DFT results

formula & symmetry & functional & result \\
\hline
cubic potassium cobalt manganese fluoride K$_2$CoMnF$_6$ & Fm$\bar{3}$m & r²SCAN & largest atomic magnetic moment 4.17 μB; μ_0M_s 0.17 T; energy advantage of parallel spin alignment over the best alternative arrangement -75 meV per magnetic atom \\
K3SrNiGe & P4/nmm & r²SCAN & plasma energy (minimum over polarisation directions) 2.15 eV; solar-weighted absorptance of a planar surface 34 %; plasmonic quality factor −ε$_1$/ε$_2$ at 633 nm 1.48; optical reflectivity at a wavelength of 633 nm 63 %; T$_{vis}$ (daylight, 10 nm thick film) 76 %; ΔR between polarizations at 633 nm 11 points \\